r²SCAN run on monoclinic Hg1 K2 Np3 O12 [C2/m, #12] finished: conventional cell volume (36 atoms) = 641.2 Å³
r²SCAN run on hexagonal Fe1 Ge2 Y6 [P-62m, #189] finished: unit-cell volume = 230.9 Å³, number of atoms in the cell = 9
r²SCAN run on tetragonal Ag2 Sr1 Te2 [I4/mmm, #139] finished: volume of the unit cell (Z = 2) = 278.9 Å³, volume per atom = 27.89 Å³
EAM (force field) run on tetragonal Co2 Ni1 Pt1 [P4/mmm, #123] finished: volume of the unit cell = 46.87 Å³, number of formula units Z = 1, volume per atom = 11.72 Å³
PET-MAD-S 1.6 (machine-learned potential) run on tetragonal Ba1 Bi1 F1 Zn1 [P4/nmm, #129] finished: unit cell volume = 201.3 Å³, number of formula units Z = 2
r²SCAN run on orthorhombic B3 Ir1 Nb1 [Cmcm, #63] finished: conventional cell volume = 191.8 Å³, number of formula units Z = 4, volume per atom = 9.590 Å³
vdW-DF-cx run on NaSi [Pm-3m] finished: cell volume V = 41.18 Å³, number of formula units Z = 1, volume per atom = 20.59 Å³
PBEsol run on NaCuCl2 [Amm2] finished: volume of the unit cell = 153.3 Å³, number of atoms in the cell = 8